First-principles data

[r2SCAN+rVV10, with independent particles] Sc3Si5 (scandium silicide) in P-62m: thin-film extinction coefficient (k) at λ = 365 nm = 3.38, optical constant n of the film at a wavelength of 365 nm = 2.35